Simulation summary

Crystal & Symmetry & Case & Method & Remark & Result & experimental value \\
\hline
Cl as an interstitial at the interface of NiGe(001) on Ge(001) & - & 1.03×10¹⁴ per cm² & HSE06 hybrid DFT & another sort of site lies lower; the Fermi level reaches a band edge; a coarse k-mesh; an idealized interface; the same calculation in r2SCAN failed its lab check & n-type SBH modulation by the interfacial dopant, relative to the undoped contact 0.02 eV & - \\
Ca$_{3}$La$_{2}$Ir$_{3}$O$_{14}$ & No. 12 & - & r2SCAN meta-GGA & - & second-order elastic constant C$_{44}$ 72.2 GPa; second-order elastic constant C$_{55}$ 73.7 GPa; second-order elastic constant C$_{66}$ 77.1 GPa; second-order elastic constant C$_{15}$ -16.2 GPa; second-order elastic constant C$_{25}$ 11.8 GPa; second-order elastic constant C$_{35}$ -4.1 GPa & - \\
ZrCoPdIn & No. 216 & - & r2SCAN meta-GGA & - & cell volume per atom 16.9 Å^3/atom & - \\
Ra$_{2}$Cu$_{2}$NpSe$_{5}$ & No. 12 & - & r²SCAN+rVV10 & - & Bader volume averaged over Ra sites 30.3 Å³; Bader volume averaged over Cu sites 14.6 Å³; Bader volume averaged over Np sites 20.2 Å³; Bader volume averaged over Se sites 31.7 Å³ & - \\
Ba$_{4}$TeS$_{3}$ & No. 65 & - & r²SCAN+rVV10 & - & Ba 5p orbital occupancy per atom 6.0; occupied Ba 5p band centre relative to the VBM -12.09 eV; Te 5s orbital occupancy per atom 1.8; occupied Te 5s band centre relative to the VBM -9.06 eV; Te 5p orbital occupancy per atom 5.4; occupied Te 5p band centre relative to the VBM -0.78 eV & - \\
Ti2TaAl3 & Cmmm & - & PBEsol+DMFT & - & largest long-lived d-shell local moment in the paramagnetic state 0.202 μ_B; maximum instantaneous local moment of a d shell 1.633 μ_B; mass enhancement m*/m 1.165 & - \\
WTe2 & Pnma & - & r2SCAN meta-GGA & - & calculated density 8.72 g/cm3; E$_{hull}$ (compound itself excluded from the hull) -66 meV/atom; energy of cohesion 4.29 eV per atom; density of states at the Fermi level 0.11 per eV per atom & WTe2 (orthorhombic, Pmn21): density 9.51 g/cm³ \\
YSc2AlN4 & R-3m & -1.6% biaxial strain in the (10-10) plane & PET-OMat-S (machine-learned potential) & without LO-TO splitting & ω$_{max}$(Γ) 662 cm-1 & - \\
Mg$_{14}$ZnBi & No. 187 & - & r2SCAN meta-GGA & - & reflectance (λ = 450 nm) 87 %; reflectance (λ = 550 nm) 86 %; reflectance (λ = 633 nm) 86 %; reflectance (λ = 650 nm) 85 % & - \\
Ni$_{8}$ZnGe$_{2}$ & No. 71 & - & r2SCAN meta-GGA & - & Ge 4p orbital occupancy per atom 3.2; Ge 4p-band center vs. E$_{F}$ (occupied states) -4.59 eV & - \\
Co$_{2}$Cu$_{2}$Al & No. 139 & - & WC & - & density of electronic states g(E) within roughly 0.2 eV on either side of the Fermi level 1.000 states/eV per atom; spin polarization around the Fermi energy -58.13 %; largest atomic spin magnetic moment 0.632 μ_B & - \\
MgH$_{2}$(100) deposited on Si(110), coincidence cell 2 & - & - & r²SCAN+rVV10 & - & separation work 1.69 J/m2; closest atomic contact across the interface 1.53 Å; interfacial dipole energy -1.18 eV & - \\
La2YTa2NbO12 & C2/c & - & HSEsol & without LO-TO splitting & ω$_{max}$(Γ) 827 cm-1 & - \\
YNbSe$_{4}$ & No. 15 & - & DFT (PBEsol) & - & lowest q = 0 optical phonon frequency ν$_{opt}$ (minus sign if imaginary) 41.43 cm-1 & - \\
CaCu2GeS4 & I-42m & - & r2SCAN meta-GGA & signs depend on the cell's orientation & clamped-ion electro-optic coefficient r$_{41}$ 1.67 pm/V; clamped-ion electro-optic coefficient r$_{63}$ 1.61 pm/V & - \\
Sr$_{2}$K$_{2}$NiO$_{2}$Se$_{2}$ & No. 139 & - & MACE-MPA-0 (machine-learned potential) & - & lowest q = 0 optical phonon frequency ν$_{opt}$ (minus sign if imaginary) -120.1 cm-1 & - \\
Au$_{4}$In$_{3}$Sn$_{2}$Sb & No. 156 & neutral In vacancy (V$_{In}$) (site 1 of 3), pure-element reservoirs, 30-atom supercell & optB88-vdW & doubtful: it includes the strain energy of another functional's geometry & defect formation enthalpy ΔH$_{f}$ 0.59 eV & - \\
Sr6CaSn3N2 & Cmmm & - & r2SCAN meta-GGA & - & reflectance dip wavelength 700 nm; dip reflectivity R$_{dip}$ 35 % & - \\
K$_{4}$TlY$_{3}$O$_{8}$ & No. 166 & - & r2SCAN meta-GGA & - & Bader volume averaged over K sites 18.3 Å³; Bader volume averaged over Tl sites 17.0 Å³; Bader volume averaged over Y sites 12.7 Å³; Bader volume averaged over O sites 15.9 Å³ & - \\
CsKNa2Te2 & P4mm & - & DD-RSH-CAM & - & computed bandgap energy 3.28 eV & - \\
Ca$_{2}$Ga$_{3}$Al & No. 8 & - & r2SCAN meta-GGA & - & V$_{zz}$(Al) 0.73 ×10²¹ V/m²; Al quadrupolar asymmetry parameter η$_{Q}$ 0.78; magnitude of the Al quadrupole coupling constant 2.59 MHz; Al NQR frequency ν$_{NQR}$ (highest line) 0.711 MHz & - \\
EuNi$_{2}$As$_{2}$ & No. 139 & - & r2SCAN meta-GGA & - & d$_{NN}$(Ni–As) 2.35 Å; d$_{NN}$(Eu–As) 3.19 Å & - \\
Ca$_{2}$HfSnN$_{4}$ & No. 10 & - & r2SCAN meta-GGA & - & bulk modulus B$_{0}$ 167 GPa & - \\
Rb$_{2}$AcNpO$_{6}$ & No. 225 & - & r2SCAN meta-GGA & - & Bader volume averaged over Rb sites 24.6 Å³; Bader volume averaged over Ac sites 21.8 Å³; Bader volume averaged over Np sites 13.1 Å³; Bader volume averaged over O sites 16.2 Å³ & - \\
Pt$_{3}$In$_{4}$ & No. 166 & - & r2SCAN meta-GGA & - & bulk modulus B$_{0}$ 113 GPa & - \\
Ga$_{4}$GeSb$_{2}$Se & No. 121 & - & GW (G0W0 from r²SCAN) & - & computed direct band gap 0.69 eV; quasiparticle renormalization factor Z at the VBM 0.74; quasiparticle weight at the conduction band minimum 0.75; computed band gap in the presence of spin-orbit coupling 0.52 eV; computed direct band gap with SOC 0.52 eV & - \\
WMoPt$_{2}$ & No. 65 & - & PBEsol+DMFT & - & largest long-lived d-shell local moment in the paramagnetic state 0.139 μ_B; maximum instantaneous local moment of a d shell 1.753 μ_B; mass enhancement m*/m 1.056 & - \\
NiPt$_{4}$CuGa$_{2}$ & No. 123 & - & r2SCAN meta-GGA & - & DOS at the Fermi level (SOC included) 0.47 per eV per atom & - \\
MoMn$_{2}$Si & No. 12 & - & HSEsol & - & bulk modulus B$_{0}$ 302 GPa & - \\
kotoite (magnesium orthoborate) & - & holes & r²SCAN+SOC & - & Seebeck coefficient at 900 K and a carrier concentration of 1e+18 cm⁻³ 885 uV/K; Seebeck coefficient at 900 K and a carrier concentration of 1e+19 cm⁻³ 687 uV/K; Seebeck coefficient at 900 K and a carrier concentration of 1e+20 cm⁻³ 488 uV/K; Seebeck coefficient at 900 K and a carrier concentration of 1e+21 cm⁻³ 290 uV/K & - \\
NiSc$_{6}$Se$_{5}$ & No. 12 & - & r2SCAN meta-GGA & - & density of electronic states at ε$_{F}$ 0.23 per eV per atom & - \\
Ca2PtSe & R-3m & on the lattice of Ba2PtSe & r2SCAN meta-GGA & - & average nearest-neighbor distance ⟨d$_{NN}$⟩ 3.259 Å; mean distance between the calcium site and the 6 closest atoms 3.262 Å & - \\